Compound	Space group	Theory	Remark	Result
MgPd2Si	Cmcm, orthorhombic	DFT-r2SCAN	-	density ρ 7.21 g/cm3; energy relative to the most stable decomposition products -4 meV per atom; E_coh per atom 4.33 eV/atom; density of states at the Fermi energy 0.28 per eV per atom
Rb2Zn6O7	Pnnm	r2SCAN+rVV10	-	density ρ 5.65 g/cm3; energy relative to the most stable decomposition products 7 meV per atom; E_coh per atom 3.73 eV/atom
Y2ReTc3	P63/mmc, hexagonal	DFT-r2SCAN	-	density ρ 9.90 g/cm3; energy relative to the most stable decomposition products 10 meV per atom; E_coh per atom 5.94 eV/atom; density of states at the Fermi energy 1.05 per eV per atom
YRh5	P6/mmm, hexagonal	DFT-r2SCAN	-	density ρ 10.04 g/cm3; energy relative to the most stable decomposition products 79 meV per atom; E_coh per atom 5.52 eV/atom; density of states at the Fermi energy 1.17 per eV per atom
Ti5Mo3	Cmmm, orthorhombic	DFT-r2SCAN	-	density ρ 6.774 g/cm3; mean nearest-neighbour (NN) spacing 2.663 Å; unit-cell parameter a 8.725 Å; b-axis lattice constant 9.346 Å; c-axis lattice parameter 3.169 Å; average of the 8 shortest interatomic distances from the Ti site 2.776 Å
EuPt2Si2	I4/mmm, tetragonal	DFT-r2SCAN	elastically unstable	density ρ 11.2 g/cm3
ZrMn4Si2	P42/mnm, tetragonal	DFT-r2SCAN	-	density ρ 6.14 g/cm3
Ba4Ca5	I4/mmm, tetragonal	DFT-r2SCAN	-	density ρ 2.64 g/cm3
Mg2MnNb2O8	C2/c	r2SCAN+U	-	density ρ 4.68 g/cm3; energy relative to the most stable decomposition products 4 meV per atom
Co2PdTa4Se12	C2/m, monoclinic	r2SCAN+rVV10	-	density ρ 7.75 g/cm3; E_coh per atom 4.99 eV/atom; density of states at the Fermi energy 0.05 per eV per atom
Li2SnGeS4	I-42m, tetragonal	DFT-r2SCAN	-	density ρ 3.38 g/cm3; energy relative to the most stable decomposition products 35 meV per atom; E_coh per atom 3.61 eV/atom
Ag2ZnCl4	Ama2	DFT-PBEsol	-	density ρ 3.849 g/cm3; mean nearest-neighbour (NN) spacing 2.341 Å; unit-cell parameter a 7.360 Å; b-axis lattice constant 7.671 Å; c-axis lattice parameter 12.93 Å
Ge3As6S	Cm, monoclinic	r2SCAN+rVV10	-	density ρ 4.63 g/cm3; energy relative to the most stable decomposition products 18 meV per atom; E_coh per atom 3.46 eV/atom
Dy4Se3	R-3m, rhombohedral	r2SCAN+rVV10	-	density ρ 8.35 g/cm3; energy relative to the most stable decomposition products 25 meV per atom; density of states at the Fermi energy 0.39 per eV per atom
Tb2Mo2C3	C2/m, monoclinic	DFT-r2SCAN	-	density ρ 8.67 g/cm3; energy relative to the most stable decomposition products -53 meV per atom; density of states at the Fermi energy 0.21 per eV per atom
amorphous silicon scandium strontium tantalum oxynitride (Sc/(Si+Sc+Sr+Ta) = 0.26, Sr/(Si+Sc+Sr+Ta) = 0.18, Ta/(Si+Sc+Sr+Ta) = 0.06, N/(N+O) = 0.37)	-	a learned potential	-	density ρ 3.762 g/cm3; atomic number density 74.546 atoms/nm³; mean cation coordination number 5.060
Pb2BiIr3O11	Pn-3	DFT-r2SCAN	-	density ρ 10.56 g/cm3; energy relative to the most stable decomposition products 46 meV per atom; E_coh per atom 4.60 eV/atom; density of states at the Fermi energy 0.26 per eV per atom
Co0.65Cr0.23Hf0.12 metallic glass	-	DFT-r2SCAN	a learned potential made the glass	density ρ 9.401 g/cm3; ΔEf 0.130 eV/atom
a-Te0.69Se0.18Ge0.13	-	r2SCAN+rVV10	a learned potential made the glass	density ρ 5.309 g/cm3; elastic modulus (E) 18.727 GPa; mean coordination number (MCN) 2.410; average bond length 2.677 Å; ΔEf 0.039 eV/atom
Na3Pd	Fm-3m, cubic	DFT-r2SCAN	-	density ρ 3.19 g/cm3; energy relative to the most stable decomposition products 85 meV per atom; E_coh per atom 1.82 eV/atom; density of states at the Fermi energy 0.35 per eV per atom
CaPbSe2	I41/amd, tetragonal	r2SCAN+rVV10	-	density ρ 6.11 g/cm3; energy relative to the most stable decomposition products 17 meV per atom; E_coh per atom 4.17 eV/atom
Pb3WN4	I-43m, cubic	DFT-r2SCAN	-	density ρ 10.23 g/cm3; energy relative to the most stable decomposition products 433 meV per atom; E_coh per atom 4.19 eV/atom
a-BaO-Bi2O3-SiO2 (molar ratio 32.9:13.3:53.8)	-	r2SCAN+rVV10	a learned potential made the glass	density ρ 5.10 g/cm3
Ca2FeCu2ZnAs4	P3m1, trigonal	DFT-r2SCAN	-	density ρ 5.29 g/cm3; energy relative to the most stable decomposition products 81 meV per atom; E_coh per atom 3.54 eV/atom; density of states at the Fermi energy 0.47 per eV per atom